First-principles data

* orthorhombic AlCo<sub>2</sub>Tb<sub>2</sub> (Immm, #71): DFT-r2SCAN theoretical density 8.19 g/cm³
* Nb3W5 (R-3m): DFT-r2SCAN theoretical density 15.05 g/cm³, energy relative to competing phases -2 meV per atom, energy of cohesion 7.45 eV/atom, Fermi-level density of states 0.46 per eV per atom
* rhombohedral LuBN<sub>2</sub> (R-3c, #167): DFT-r2SCAN theoretical density 8.49 g/cm³, energy relative to competing phases 88 meV per atom, energy of cohesion 6.66 eV/atom
* Ti3O4(SO4)2 (Cccm): r²SCAN+U+rVV10 theoretical density 3.33 g/cm³
* non-crystalline Hf<sub>0.47</sub>La<sub>0.32</sub>Zr<sub>0.21</sub>O<sub>1.84</sub>: r²SCAN+rVV10 (remark: a learned potential made the glass) density (d) 7.499 g/cm³, elastic modulus 119.159 GPa, cation coordination number (mean) 6.583, average bond length 2.250 Å, formation energy per atom (E<sub>form</sub>) -3.745 eV/atom
* amorphous Si58Al36B6 oxide: r²SCAN+rVV10 (remark: a learned potential made the glass) density (d) 2.414 g/cm³, elastic modulus 79.202 GPa, cation coordination number (mean) 4.041, average bond length 1.670 Å, formation energy per atom (E<sub>form</sub>) -2.983 eV/atom
* cubic NbCrSrBaO<sub>6</sub> (F-43m, #216), AFM stacking of FM (001) layers: DFT-r2SCAN theoretical density 6.101 g/cm³, mean NN distance 2.157 Å
* non-crystalline InSnGaO<sub>x</sub> (In:Sn:Ga = 37:32:31): r²SCAN+rVV10 (remark: a learned potential made the glass) density (d) 6.292 g/cm³, elastic modulus 114.993 GPa, cation coordination number (mean) 5.384, average bond length 2.057 Å, formation energy per atom (E<sub>form</sub>) -1.832 eV/atom
* trigonal Al<sub>2</sub>HgS<sub>3</sub> (P-3m1, #164): DFT-r2SCAN theoretical density 4.40 g/cm³, energy of cohesion 3.76 eV/atom, Fermi-level density of states 0.06 per eV per atom
* non-crystalline Al<sub>0.43</sub>Si<sub>0.29</sub>Ta<sub>0.28</sub>O<sub>1.93</sub>: a learned potential mass per unit volume 4.009 g/cm³, number density 69.752 atoms/nm³, mean coordination number (CN) of cations 4.461
* cubic PdCoFe<sub>2</sub> (Fm-3m, #225): DFT-r2SCAN theoretical density 8.97 g/cm³, energy relative to competing phases 170 meV per atom, energy of cohesion 4.55 eV/atom, Fermi-level density of states 1.28 per eV per atom
* orthorhombic Pb<sub>3</sub>Ge<sub>2</sub>Sn (Imm2, #44): DFT-r2SCAN theoretical density 7.190 g/cm³, mean NN distance 2.745 Å, unit-cell edge length a 4.413 Å, b lattice parameter 4.613 Å, length of lattice vector c 20.09 Å, Pb-site bond length averaged over the 4 nearest neighbours 2.887 Å